B₄Cr₂MnMo₃ in No. 38
functional: DFT-r2SCAN
incompressibility: 272 GPa

Bi₂Er₆Mn in No. 189
functional: r2SCAN+rVV10
incompressibility: 61 GPa

TaNiZn in P-62m
functional: DFT-r2SCAN
incompressibility: 196 GPa

Cu2AlSe2S in Cc
functional: DFT-r2SCAN
incompressibility: 77 GPa

Ga₃Ir₄MgY₂ in No. 115
functional: DFT-r2SCAN
incompressibility: 139 GPa

BaMgAsH in P3m1
functional: SevenNet-0 (machine-learned potential)
incompressibility: 35 GPa

Zr4GaSiC2 in P-6m2
functional: PET-OMat-S (machine-learned potential)
incompressibility: 126 GPa

W3Mo in Cmmm
functional: DFT-r2SCAN
incompressibility: 309 GPa